formula, space group, method, remark, mean electronic relative permittivity, long-wavelength refractive index (mean over directions)
CsK₃Au₂Bi₂, Pm, r2SCAN+D3(BJ)-ATM, doubtful, 7.700, 2.775